Calculated properties

According to r2SCAN meta-GGA, SrClBr (P4/nmm) has a unit-cell volume (Z = 2) of 186.9 Å³.
At the MACE-MPA-0 (machine-learned potential) level, Sr₂CoGe (R3m) shows a unit-cell volume (hexagonal axes, Z = 3) of 365.8 Å³.
According to AM05, Ca₃SeTe₂ (P3̄m1) has a unit-cell volume (6 atoms) of 176.8 Å³.
At the MACE-MPA-0 (machine-learned potential) level, Ti2ZrN3 (P-3m1) shows a unit-cell volume (Z = 2) of 124.5 Å³.
According to r2SCAN+U, FePaO₄ (I4₁md) has a unit-cell volume (24 atoms) of 313.7 Å³.
According to DFT-LDA, GaAlO₃ (R3c) has a unit-cell volume (hexagonal axes) of 266.7 Å³ and a number of atoms in the cell of 30.
According to PBE+U, AgNiHf2F11 (C2/m) has a unit-cell volume (Z = 2) of 446.1 Å³ and a volume per atom of 14.87 Å³.
At the PW91 level, zinc-blende InSb (F-43m) shows a unit-cell volume (Z = 4) of 288.9 Å³.
At the r2SCAN meta-GGA level, ZnGaAlO₄ (Imma) shows a unit-cell volume (Z = 4) of 276.9 Å³.
At the optB86b-vdW level, PbBiO₂F (P4/nmm) shows a unit-cell volume (10 atoms) of 176.9 Å³.
According to GGA-PBEsol, Ag7In (Pmmm) has a unit-cell volume (8 atoms) of 138.1 Å³.
According to r2SCAN meta-GGA, Ga₂Si₄O₁₁ (P1) has a unit-cell volume of 233.1 Å³ and a number of atoms in the cell of 17.
At the GGA-PBEsol level, WNb (Cmm2) shows a unit-cell volume (16 atoms) of 263.3 Å³.
According to GGA-PBEsol, CdZn₂SSe₂ (I4̄m2) has a unit-cell volume of 276.7 Å³ and a number of formula units Z of 2.
At the r2SCAN+rVV10 level, Zn2GaO3(NO3) (Pbca) shows a unit-cell volume (Z = 8) of 935.2 Å³ and a volume per atom of 11.69 Å³.
At the r2SCAN meta-GGA level, Mo₅Si₃C (P6₃/mcm) shows a unit-cell volume (Z = 2) of 238.9 Å³ and a volume per atom of 13.27 Å³.
According to rev-vdW-DF2, AlB3N3P (P-6m2) has a unit-cell volume (Z = 1) of 105.3 Å³.
According to r2SCAN meta-GGA, HfNb₂P (Cmcm) has a unit-cell volume (16 atoms) of 278.9 Å³ and a volume per atom of 17.43 Å³.
According to MACE-MPA-0 (machine-learned potential), LaScTa2O8 (Cm) has a unit-cell volume of 333.4 Å³, a number of atoms in the cell of 24 and a volume per atom of 13.89 Å³.
According to r2SCAN meta-GGA, Sr2CaSb2 (P-3m1) has a unit-cell volume (5 atoms) of 184.5 Å³.
According to PET-OMat-S (machine-learned potential), Ba₂TiPbO₆ (P4/mmm) has a unit-cell volume (Z = 1) of 147.9 Å³.
According to MACE-MPA-0 (machine-learned potential), Pb3SiO8 (Cmmm) has a unit-cell volume (Z = 2) of 308.2 Å³ and a volume per atom of 12.84 Å³.
At the MS1 level, molybdenum diphosphide (Cmc2₁) shows a unit-cell volume of 175.7 Å³ and a number of formula units Z of 4.
According to PET-OMat-S (machine-learned potential), GdScSi (I4/mmm) has a unit-cell volume (Z = 4) of 278.0 Å³ and a volume per atom of 23.16 Å³.